r²SCAN+rVV10 predicts that HgPuO2(TeO3)2 (space group C2/m) has an energy above hull of 66 meV/atom, a cohesive energy of 4.26 eV/atom, a density of 7.33 g/cm³ and a formation energy with spin-orbit coupling of -1.587 eV/atom. PBEsol+DMFT gives HfTi2Au9 (space group P-3m1) a largest lasting moment of a d shell in the paramagnet of 1.343 μB, a largest instantaneous moment of a d shell of 1.972 μB and a mass enhancement of the quasiparticles of 1.905. r²SCAN shifted to the HSE06 gap predicts that CdRh2S4 (space group Fd-3m) has a direct absorption at 589 nm of 0.00 per μm and an efficiency of an ideal solar cell 0.5 μm thick by direct absorption of 14.5 %. DFT-HSE06 gives MoAl (space group Cm) (remark: doubtful: it includes the strain energy of another functional's geometry) a formation energy of -0.15 eV/atom.